Simulation summary

cubic anhydrous calcium sulfate in P213 by r²SCAN → total spin moment 0.00 μB per formula unit
Ba16OSe15 in Im-3m by HSE06 → total spin moment 0.00 μB per formula unit
trigonal MoSi5Sn6 in P3m1 by PBEsol (remark: doubtful: two programs disagree under PBEsol; another spin order may be lower) → magnetic moment 2.0 μB/formula unit
triclinic CoSb2O3Br2 in P-1 by r2SCAN+U+rVV10 → magnetic moment 0.00 μB per formula unit
trigonal Rb3SrCu2Cl9 in P-3m1 by r2SCAN+rVV10 → magnetic moment 0.00 μB/formula unit
orthorhombic CrAsTe in Pmn21 by PBE → total spin moment 2.97 μB per formula unit
antiperovskite Mn3RhN in Pm-3m by r²SCAN → net magnetic moment 0.00 μB per formula unit
monoclinic CoOsAs4 in C2/m by r²SCAN → net moment per formula unit 0.00 μB